DFT (r2SCAN) gives Cu10Sn3 with In substituted for 1 of the 6 Sn atoms a volume change on forming from the elements of -8.47 %, a heat of formation of -0.00385 eV/atom and an energy above competing phases of 0.021 eV/atom.